Simulation summary

Cs4Au2AsSb [Amm2] was studied in PET-OMat-S (machine-learned potential), where its unit cell volume equals 662.4 Å³ and its number of formula units Z equals 2.
Ag7HgZrNb7O24 [R3] was studied in r2SCANh, where its volume of the conventional unit cell (hexagonal axes, Z = 3) equals 1477 Å³.
Within r2SCAN meta-GGA, Ni4AlSi3 [R3] is found to have a cell volume (hexagonal axes, Z = 3) of 270.2 Å³.
Within r2SCAN meta-GGA, Au3Al2 [Pnma] is found to have a unit-cell volume of 348.4 Å³ and a number of formula units Z of 4.